DFT (PBEsol) run on Ti2Os in P-3m1 finished: volume of the conventional unit cell = 89.10 Å³, number of formula units Z = 2, volume per atom = 14.85 Å³
r2SCAN meta-GGA run on MnFeAl2 in P4/mmm finished: unit cell volume (4 atoms) = 49.82 Å³
DFT-LDA run on TaSnSe4 in P2/m finished: volume of the unit cell (Z = 1) = 143.3 Å³
r2SCAN meta-GGA run on FeMnAs in F-43m finished: cell volume V (12 atoms) = 177.6 Å³, volume per atom = 14.80 Å³
RPBE run on nantokite (CuCl) finished: conventional cell volume (Z = 4) = 170.2 Å³
r2SCAN+rVV10 run on AgGeCl3 in R3 finished: unit cell volume (hexagonal axes) = 472.2 Å³, number of formula units Z = 3
DFT-LDA run on Nb2TaMo in Fm-3m finished: unit-cell volume = 264.0 Å³, number of atoms in the cell = 16
vdW-DF-C09 run on C4H12AgN2O6 in C2/c finished: volume of the conventional unit cell = 808.9 Å³, number of formula units Z = 4
DFT (PBEsol) run on Co3FeB4 in Cmc21 finished: unit cell volume = 241.9 Å³, number of formula units Z = 4
MACE-MPA-0 (machine-learned potential) run on Mg2BaO3 in Immm finished: unit cell volume = 163.8 Å³, number of atoms in the cell = 12
PET-MAD-S 1.6 (machine-learned potential) run on TiC in P63/mmc finished: volume of the unit cell = 48.62 Å³, number of atoms in the cell = 4, volume per atom = 12.16 Å³
r2SCAN meta-GGA run on MnCu2Te3 in Imm2 finished: conventional cell volume (12 atoms) = 320.0 Å³
DFT-LDA run on Ga2TeSe in P63mc finished: unit cell volume = 209.4 Å³, number of atoms in the cell = 8, volume per atom = 26.18 Å³
MACE-MPA-0 (machine-learned potential) run on ZnCd5O6 in P-3m1 finished: volume of the conventional unit cell (12 atoms) = 155.8 Å³, volume per atom = 12.99 Å³
AM05 run on YCaSe2 in P63/mmc finished: unit cell volume (8 atoms) = 194.8 Å³, volume per atom = 24.35 Å³
PET-OMat-S (machine-learned potential) run on CuNi4 in I4/m finished: unit-cell volume (Z = 2) = 109.3 Å³, volume per atom = 10.93 Å³
r2SCAN meta-GGA run on TiLi2O3 in C2/m finished: cell volume (24 atoms) = 211.0 Å³
r2SCAN meta-GGA run on CePaSe2 in R-3m finished: volume of the unit cell (hexagonal axes) = 309.0 Å³, number of atoms in the cell = 12
DFT (PBEsol) run on Ag2PdY3 in P4/mmm finished: conventional cell volume = 133.1 Å³, number of atoms in the cell = 6
r2SCAN meta-GGA run on Na3OBr antiperovskite finished: unit cell volume = 93.30 Å³, number of atoms in the cell = 5
HSE06 hybrid DFT run on CdHgF4 in I41/amd finished: volume of the conventional unit cell = 331.4 Å³, number of formula units Z = 4, volume per atom = 13.81 Å³
r2SCAN meta-GGA run on KO in C2/m finished: unit-cell volume = 154.8 Å³, number of atoms in the cell = 8
SG4 run on HgTl2SiSe4 in I-42m finished: cell volume V (Z = 2) = 415.5 Å³
r2SCAN meta-GGA run on Zr9C in Cmcm finished: volume of the conventional unit cell = 861.2 Å³, number of atoms in the cell = 40, volume per atom = 21.53 Å³